Calculated properties

formula & space group & system & functional & remark & result \\
\hline
monoclinic Sc2GeO5 & C2/c & - & r2SCAN+rVV10 & - & shear modulus of elasticity 58 GPa; Young's modulus 152 GPa \\
Ba2Cu3CmO6 & P4/mmm & - & r2SCAN+U & - & calculated smallest valence-to-conduction band separation at the same k-point 0.92 eV; calculated electronic band gap Eg with SOC included 0.32 eV \\
rhombohedral AlGeS & R-3m & - & r2SCAN+rVV10 & - & energy above hull (E_hull) 66 meV per atom; atomisation energy per atom 4.29 eV/atom; density ρ 3.29 g/cc \\
tetragonal Ga3Au5Ca2 & P-4m2 & - & r²SCAN & - & Re εr at 633 nm wavelength -6.6; imaginary dielectric function ε2(633 nm) 13 \\
cubic RhPdCr6 & Pm-3 & - & RPA@r2SCAN & - & excess enthalpy over a mechanical mixture of Pm-3n Cr3Rh and Pm-3n Cr3Pd 5.069 meV per atom \\
KScP2S6 & Fdd2 & - & r2SCAN+rVV10 & - & dE_g/dP 27.9 meV/GPa; calculated derivative of the band gap with respect to ln V -0.36 eV; calculated aV (lowest direct gap) -0.40 eV; B 12.9 GPa \\
tetragonal MnCu3Se4 & I-42m & - & r²SCAN & - & average Cu Bader charge 0.51 e; average Mn Bader charge 1.10 e; average Se Bader charge -0.65 e \\
triclinic Mn5FeP6O24 & P1 & - & r2SCAN+U & - & bulk modulus B0 141 GPa \\
hexagonal ZrMgSe2 & P6_3/mmc & - & r²SCAN & - & stiffness coefficient c11 150 GPa; stiffness coefficient c12 47.4 GPa; stiffness coefficient c13 62.7 GPa; stiffness coefficient c33 172 GPa; stiffness coefficient c44 63.8 GPa \\
amorphous AlHfO (atomic ratio Al:Hf:O = 25:12.5:62.5) & - & cerium dopant on a hafnium site (Ce_Hf), mean over sites & r²SCAN & the same calculation in HSE06 failed its lab check; a learned potential made the glass & (+/0) level relative to the valence band maximum -0.07 eV; (0/−) level relative to the valence band maximum 2.72 eV \\
monoclinic Y2S3 & C2/c & - & r2SCAN+rVV10 & - & energy separation between the two highest valence bands 0.06 eV \\
monoclinic Ga3AsSe3 & Cm & - & HSE06 & - & high-frequency dielectric constant 7.54; optical refractive index 2.75; n_max − n_min 0.052; electronic zero-frequency reflectivity R(0) 0.217; electronic polarizability 27.6 Å³ per formula unit \\
tetragonal Be2SrP2 & I4/mmm & - & PBEsol & doubtful & orientationally averaged effective hole mass (harmonic average) 0.189 m_e \\
monoclinic PbCo3P4O14 & P2_1/c & - & r2SCAN+U & - & largest on-site spin moment (sphere-integrated) 2.65 μ_B; average spin splitting in the highest 1 eV of occupied states 0.014 eV; avg. spin splitting (CBM to CBM + 1 eV) 0.008 eV; energy of the most stable non-altermagnetic spin configuration with respect to the most stable altermagnetic one 0.9 meV per magnetic atom \\
rhombohedral BaZrB2O6 & R-3 & silicon dopant on a boron site (Si_B) & r2SCAN with HSE06 band edges & - & PL FWHM (300 K, hole capture, initial charge 0) 0.88 eV \\
orthorhombic CuYS2 & P2_12_12_1 & - & r²SCAN & - & mean force-constant self-term for Y 132 N/m; mean force-constant self-term for Cu 39 N/m; mean force-constant self-term for S 117 N/m \\